First-principles data

[r²SCAN] Rb2(O2)F6 [P1]: CBM effective mass = 4.60 mₑ
[HSE06] CaF2 [Fm-3m], +1% uniaxial strain along [111]: CBM effective mass = 0.55 mₑ
[GGA-PBEsol] KSnF3 [P21/m] (remark: doubtful): CBM effective mass = 0.81 mₑ
[r²SCAN] AgRhO₂ [P6₃/mmc]: CBM effective mass = 0.49 mₑ
[r²SCAN] Pb₃CdSe₂Te₂ [R3m] (remark: doubtful): CBM effective mass = 0.17 mₑ
[r2SCAN+U+rVV10] Tl₄VCl₇ [C2/m]: CBM effective mass = 48.00 mₑ
[HLE17] AlO (aluminum monoxide) [P4₁2₁2]: CBM effective mass = 1.21 mₑ
[r²SCAN] Am(IO₃)₃ [P2₁/c]: CBM effective mass = 27.00 mₑ
[r2SCAN+rVV10] SrSn3Cl8 [Pm-3m]: CBM effective mass = 0.46 mₑ
[r2SCAN+D3(BJ)] C₂H₄N₄ [P2₁/c], at 1.5 GPa (remark: doubtful): CBM effective mass = 2.32 mₑ
[r2SCAN+rVV10] SrCaMgSbAs [Cmc21]: CBM effective mass = 0.36 mₑ
[r²SCAN] TbAl3(BO3)4 [R32]: CBM effective mass = 3.00 mₑ
[r²SCAN] FeGa2Se3S [P1]: CBM effective mass = 2.70 mₑ
[rev-vdW-DF2] IBr3 [P-1]: CBM effective mass = 0.33 mₑ
[r2SCAN+D3(BJ)-ATM] NaLiSn₂Br₆ [R3]: CBM effective mass = 0.91 mₑ
[r2SCAN+D3(BJ)-ATM] C₆H₆N₄O₂ [P-1], at 2 GPa (remark: doubtful): CBM effective mass = 2.40 mₑ
[r²SCAN] Rb₂K₃IrO₆ [C2/m]: CBM effective mass = 24.00 mₑ
[r2SCAN+U] spinel cobalt(II,III) oxide: CBM effective mass = 1.10 mₑ
[GGA-PBEsol] LiCuZnSnS₂Se₂ [P1]: CBM effective mass = 0.12 mₑ
[GGA-PBEsol] CuAgB₂S₄ [I-4]: CBM effective mass = 0.57 mₑ
[LDA] Mg₇S₅Se₂ [R-3m]: CBM effective mass = 0.31 mₑ
[mBJ] AgCd₂GaS₄ [I-42m]: CBM effective mass = 0.25 mₑ
[r²SCAN] CaYIO6 [P-31c]: CBM effective mass = 0.80 mₑ
[r²SCAN] KBa₂PuO₆ [P2₁/c]: CBM effective mass = 39.00 mₑ
[GGA-PBEsol] Bi₂WO₆ (bismuth tungstate) [C2/m] (remark: doubtful): CBM effective mass = 2.22 mₑ
[r2SCAN+rVV10] C13H10N2O3 [P-1]: CBM effective mass = 3.30 mₑ
[r2SCAN+rVV10] santite (KB₅O₆(OH)₄·2H₂O): CBM effective mass = 0.60 mₑ
[r2SCAN+rVV10] Ge₃TeSe₂ [P3m1]: CBM effective mass = 0.21 mₑ
[r2SCAN+rVV10] LiBH₄·H₂O [P2₁/c]: CBM effective mass = 0.66 mₑ
[r2SCAN+rVV10] K₃Tl₃CaBr₈ [R-3m]: CBM effective mass = 0.52 mₑ
[r²SCAN] Ca3SeO6 [R-3]: CBM effective mass = 0.69 mₑ
[LDA] YMgNS [R-3m]: CBM effective mass = 0.55 mₑ